Simulation summary

Formula & Symmetry & Case & Theory & Remark & Result & experiment \\
\hline
monoclinic Na2BeB2O5 & C2/c & substitutional F impurity at the O site (FO), site 8f at 0.17 0.09 0.87, in the growth that favours it most & r2SCAN with HSE06 band edges & - & formation energy at the VBM for charge state +1 -2.57 eV; formation energy at the VBM for charge state 0 2.83 eV; formation energy at the VBM for charge state -1 7.33 eV & - \\
monoclinic Na2GeS3 & P21/c & - & DFT-r2SCAN & - & shear modulus 13 GPa; Young modulus 32 GPa & - \\
tetragonal Li4PaO5 & I4/m & - & DFT-r2SCAN & - & absolute value of the spin moment μ_S at the O site (SOC included) 0.13 Bohr magnetons; net spin magnetisation including spin-orbit coupling 0.79 μB per formula unit & - \\
monoclinic Ra4Pt5Cd & C2/m & - & anisotropic Eliashberg theory in r2SCAN & - & Tc within anisotropic Migdal-Eliashberg theory at the r2SCAN level 0.0 K & - \\
ZrO2 & Pca21 & interstitial Ti & DFT-HSE06 & further charges may be stable & zero-phonon line (ZPL) for electron capture at q = +4 2.82 eV; emission linewidth at 300 K for electron capture by the +4 charge state 0.72 eV & - \\
orthorhombic Ca4Cu4Si3 & Cmcm & - & DFT-r2SCAN & metallic, and in good metals electrons carry most of the heat & B/G 1.96; speed of sound (longitudinal) 5.41 km s⁻¹; sound velocity v_T (shear mode) 2.98 km s⁻¹; Debye-averaged speed of sound 3.32 km s⁻¹; Θ_D 367 K; minimum lattice thermal conductivity κ_min 0.87 W/m·K & - \\
tetragonal SrAgZnSn2 & I-4m2 & 119Sn Mössbauer effect & DFT-r2SCAN & - & isomer shift at Sn nuclei (CaSnO3 or SnO2 standard) 1.90 mm/s; Mössbauer quadrupole splitting of tin -0.68 mm/s; EFG tensor eigenvalue V_zz for Sn 8.04 ×10²¹ V/m²; EFG asymmetry parameter η at the Sn site 0.35 & - \\
trigonal Li10Rh2H7 & P3m1 & - & DFT-r2SCAN & - & V/N 9.3 Å³/atom & - \\
monoclinic TlPb5Cl11 & C2/m & - & r2SCAN+rVV10 & - & theoretical smallest direct gap 3.03 eV; theoretical band-gap energy (incl. SOC) 2.61 eV & - \\
cubic MnCoNiZn & F-43m & - & WC & - & electronic DOS in a window of about ±0.2 eV centered on the Fermi energy 0.499 states/eV per atom; average electron speed at the Fermi level 2.167 10⁵ m/s; spin polarization near E_F 66.86 %; highest spin moment of any atom 2.753 Bohr magnetons & - \\
trigonal Ga4Al4P5As3 & P3m1 & - & DFT-PBEsol & - & formation energy -0.43 eV per atom & - \\
Pm-3n V3Ge(100) on P3121 GeO2(10-11) & - & - & r2SCAN+rVV10 & - & minimum interfacial distance 1.93 angstrom & - \\
trigonal cesium hexachlorocerate(IV) & P-3m1 & - & DFT-HSE06 & - & unit-cell parameter a 7.599 angstrom; c-axis lattice parameter 6.183 angstrom; theoretical density 3.323 g cm⁻³; nearest-neighbor distance averaged over all atoms 2.872 angstrom & a = 7.476, c = 6.039 Å (K2GeF6 type) \\
ZnFeSnO4 & P4122 & - & DFT-HSE06 & - & theoretical VBM–CBM gap 1.13 eV & - \\
trigonal La2STeH2 & P-3m1 & +2% uniaxial strain along [1-100] & evGW0@r2SCAN & - & theoretical VBM–CBM gap 3.11 eV & - \\
rhombohedral Sr2Ca(BO3)2 & R-3m & substitutional Be impurity at the B site (BeB), in the growth that favours it most & r2SCAN with HSE06 band edges & further charges may be stable; The perfect crystal gains by a distortion that a defect or a carrier set off in another calculation, so it is probably unstable at 0 K, and these numbers are for the undistorted form & midgap formation energy 0.23 eV & - \\
monoclinic sodium hexachloroniobate & P21/c & - & DFT-HSE06 & - & theoretical smallest direct gap 3.39 eV; theoretical band-gap energy (incl. SOC) 3.38 eV & - \\
orthorhombic Hf2Si3As & Amm2 & - & DFT-r2SCAN & - & theoretical density 8.45 g cm⁻³; E_compound − E_competing phases 178 meV atom⁻¹; cohesive energy 5.42 eV per atom; electronic DOS g(E_F) 0.44 per eV per atom & - \\
trigonal Ba3Lu2OsO9 & P-3m1 & - & DFT-r2SCAN & - & avg. Bader charge (Ba) 1.58 e; avg. Bader charge (Lu) 2.15 e; avg. Bader charge (Os) 2.54 e; avg. Bader charge (O) -1.29 e & - \\
tetragonal Rb2RuClBr5 & I4mm & - & mBEEF & doubtful: the cell isn't fully relaxed & magnetic moment 0.22 μ_B/atom & - \\
cubic Cs4KZn3F12 & Im-3m & - & DFT-r2SCAN & - & EFG asymmetry parameter η at the Zn site 0.00; Zn NQCC (absolute value) 15.3 MHz; highest ν_NQR(Zn) 4.59 MHz & - \\
tetragonal Mg2AgAlTe4 & I-42m & -1% biaxial strain in the (100) plane & DFT-HSE06 & - & theoretical VBM–CBM gap 2.64 eV & - \\
CsBa2US5 & Immm & - & r2SCAN+rVV10 & - & electron band mass 4.30 m₀ & - \\
trigonal BaBiNbO6 & P-31c & - & DFT-r2SCAN & - & formation energy -2.25 eV per atom & - \\